Simulation summary

compound	symmetry	method	result
YTa$_3$O$_9$	P1	DFT-r2SCAN	shortest Ta–O bond length 1.88 Å; shortest Y–O bond length 2.29 Å
NaZn2GaBr6	C2/c	r2SCAN+rVV10	shortest Zn–Br bond length 2.36 Å; shortest Na–Br bond length 2.88 Å; shortest Ga–Br bond length 2.97 Å
C$_{26}$H$_{36}$N$_2$O$_{12}$Zn$_3$	P-1	r2SCAN+rVV10	shortest H–C bond length 1.08 Å; shortest C–O bond length 1.23 Å; shortest N–C bond length 1.35 Å; nearest-neighbour C–C distance 1.38 Å; shortest Zn–O bond length 1.94 Å
Nb$_2$NiGe$_2$	C2/m	DFT-r2SCAN	shortest Ni–Ge bond length 2.27 Å; shortest Nb–Ge bond length 2.65 Å
Ag$_2$Zn	P-62m	DFT-r2SCAN	shortest Ag–Zn bond length 2.65 Å
Rb$_3$PuO$_4$(OH)$_2$·3H$_2$O	C2/c	r2SCAN+U	shortest O–H bond length 0.97 Å; shortest Pu–O bond length 1.85 Å; shortest Rb–O bond length 2.90 Å
TlFe$_2$Cl$_6$	C2	r2SCAN+U+rVV10	shortest Fe–Cl bond length 2.17 Å; shortest Tl–Cl bond length 3.04 Å
La2YRh2	P4/mbm	DFT-r2SCAN	shortest La–Rh bond length 2.96 Å; shortest Y–Rh bond length 2.98 Å
Ca$_3$Pm$_2$UAs$_6$	C2/m	r2SCAN+rVV10	shortest U–As bond length 2.77 Å; shortest Ca–As bond length 2.96 Å; shortest Pm–As bond length 2.96 Å
Sc$_2$Pd$_4$GaSi	Amm2	DFT-r2SCAN	shortest Pd–Si bond length 2.46 Å; shortest Pd–Ga bond length 2.54 Å; shortest Sc–Ga bond length 2.85 Å; shortest Sc–Si bond length 2.85 Å
LaCrGa5	P4/mmm	DFT-r2SCAN	shortest Cr–Ga bond length 2.60 Å; nearest-neighbour Ga–Ga distance 2.67 Å; shortest La–Ga bond length 3.14 Å
RhGeS	P2$_1$	DFT-r2SCAN	shortest Rh–S bond length 2.32 Å; shortest Ge–S bond length 2.36 Å; shortest Rh–Ge bond length 2.39 Å
Rb$_2$LiBiCl$_6$	Fm-3m	r2SCAN+rVV10	shortest Li–Cl bond length 2.51 Å; shortest Bi–Cl bond length 2.68 Å; shortest Rb–Cl bond length 3.67 Å
LaTiTeO6	P-31c	DFT-r2SCAN	shortest Ti–O bond length 1.98 Å; shortest Te–O bond length 2.01 Å; shortest La–O bond length 2.46 Å
EuBiO$_2$I	P2$_1$/m	DFT-r2SCAN	shortest Bi–O bond length 2.12 Å; shortest Eu–O bond length 2.42 Å; shortest Eu–I bond length 3.37 Å
Zr$_2$NiGa$_3$	Cm	DFT-r2SCAN	shortest Ni–Ga bond length 2.36 Å; nearest-neighbour Ga–Ga distance 2.51 Å; shortest Zr–Ga bond length 2.84 Å
KV10S16	P2/c	DFT-r2SCAN	shortest V–S bond length 2.28 Å; shortest K–S bond length 3.29 Å
C$_7$H$_5$I$_2$O$_2$Re	C2/m	r2SCAN+rVV10	shortest H–C bond length 1.08 Å; shortest C–O bond length 1.15 Å; shortest Re–C bond length 1.93 Å; shortest Re–I bond length 2.79 Å
AgCO$_3$	C2/c	DFT-r2SCAN	shortest C–O bond length 1.27 Å; shortest Ag–O bond length 2.16 Å
CaMg6MnO8	P4/mmm	r2SCAN+U	shortest Mg–O bond length 2.03 Å; shortest Ca–O bond length 2.17 Å; shortest Mn–O bond length 2.17 Å
TiV$_4$Al$_5$	P4/mmm	DFT-r2SCAN	nearest-neighbour Al–Al distance 2.71 Å; nearest-neighbour Ti–Ti distance 2.71 Å; nearest-neighbour V–V distance 2.71 Å
Ba2Ag3Sn6	P-62m	DFT-r2SCAN	shortest Ag–Sn bond length 2.78 Å; shortest Ba–Sn bond length 3.57 Å
Ta$_4$NbMn	P4/mmm	DFT-r2SCAN	shortest Ta–Mn bond length 2.69 Å; shortest Ta–Nb bond length 2.82 Å
K$_3$Na$_3$MnCl$_8$	R-3m	r2SCAN+U+rVV10	shortest Mn–Cl bond length 2.58 Å; shortest Na–Cl bond length 2.80 Å; shortest K–Cl bond length 3.06 Å
Au$_4$GaGe	P4/mmm	DFT-r2SCAN	shortest Au–Ga bond length 2.63 Å; shortest Au–Ge bond length 2.66 Å
VCr$_8$	I4/mmm	DFT-r2SCAN	nearest-neighbour Cr–Cr distance 2.55 Å; shortest V–Cr bond length 2.57 Å
Pd$_8$AuBi$_2$	C2/m	DFT-r2SCAN	shortest Pd–Bi bond length 2.72 Å; nearest-neighbour Pd–Pd distance 2.74 Å; shortest Pd–Au bond length 2.79 Å
TaNbNiRh	P4mm	DFT-r2SCAN	shortest Nb–Ni bond length 2.56 Å; shortest Ta–Rh bond length 2.65 Å
Ni2Sc3B2N3	I4/mmm	DFT-r2SCAN	shortest B–N bond length 1.44 Å; shortest Ni–B bond length 2.05 Å; shortest Sc–N bond length 2.13 Å
TiSnTe$_2$	R-3m	r2SCAN+rVV10	shortest Ti–Te bond length 2.74 Å; shortest Sn–Te bond length 3.14 Å
Ni$_3$IrGe$_2$	Pmc2$_1$	DFT-r2SCAN	shortest Ni–Ge bond length 2.29 Å; shortest Ir–Ge bond length 2.48 Å
ScPd$_2$Al$_4$	Pnma	DFT-r2SCAN	shortest Pd–Al bond length 2.49 Å; shortest Sc–Al bond length 2.93 Å